DFT results

With r²SCAN, we obtain for In4CoSc5 in No. 123 a compression modulus of 76 GPa. With PBEsol, we obtain for TaAlCa2O6 in No. 225 a compression modulus of 188 GPa. Calculations on SnYbCl4 in No. 10 with r²SCAN yield a compression modulus of 11 GPa. Calculations on lithium tantalate in No. 167 with r²SCAN yield a compression modulus of 165 GPa. In the lab, LiTaO3 (trigonal, R3c) shows a bulk modulus of 126.36 GPa (298 K, adiabatic, Hill average of single-crystal elastic constants). With r²SCAN, we obtain for ThPSe in P4/nmm a compression modulus of 94 GPa. Calculations on Ba3Ta4O12 in Im-3m with r²SCAN yield a compression modulus of 204 GPa. Calculations on In2Mg6N in No. 123 with HSE06 yield a compression modulus of 55 GPa. With r2SCAN+U, Reuss's bound at 300 K, we obtain for Fe2Ca3Si3O12 garnet a compression modulus of 148 GPa. In the lab, it shows a bulk modulus of 159 GPa (andradite (garnet), single crystal, single-crystal X-ray diffraction). With r²SCAN, we obtain for Mg9YLa2 in No. 166 a compression modulus of 39 GPa. Calculations on calcium sulfate in No. 141 with r²SCAN yield a compression modulus of 81 GPa. In the lab, CaSO4 (anhydrite, Cmcm) shows a bulk modulus of 56.1 GPa (adiabatic). Calculations on Al2Ni2Pd2TiHf in No. 115 (1 + 1 superlattice) with MACE-MPA-0 (machine-learned potential) yield a compression modulus of 146 GPa. Calculations on Co6W6Si in No. 166 with r²SCAN yield a compression modulus of 318 GPa. Calculations on Ti5O2 in No. 15 with r²SCAN yield a compression modulus of 177 GPa. With r²SCAN, we obtain for Sc6Ge2Te3S in No. 12 a compression modulus of 76 GPa. With r2SCAN+rVV10, we obtain for Bi10Au4Pd in No. 166 a compression modulus of 78 GPa. With r²SCAN, we obtain for BaSrZn4 in Immm a compression modulus of 35 GPa. Calculations on MAX-phase InZr2N with PBEsol yield a compression modulus of 145 GPa. With PBEsol, we obtain for TlNaSeS2 in No. 9 a compression modulus of 21 GPa. Calculations on TaMnNi4 in F-43m with r²SCAN yield a compression modulus of 217 GPa. Calculations on Sr6AsP3 in No. 8 with PET-MAD-S 1.6 (machine-learned potential) (remark: doubtful: it relaxed to a cell whose proportions differ from the given one's by over 8%) yield a compression modulus of 34 GPa. Calculations on Al4CuPtCaSr in No. 1 with PET-OMAD-S (machine-learned potential) yield a compression modulus of 56 GPa. Calculations on VY3O6 in No. 148 with r2SCAN+U yield a compression modulus of 159 GPa. Calculations on Y6CaSe8 in No. 225 with r2SCAN+rVV10 yield a compression modulus of 74 GPa. With r2SCAN+rVV10, we obtain for AlGaN2 in No. 31 a compression modulus of 207 GPa.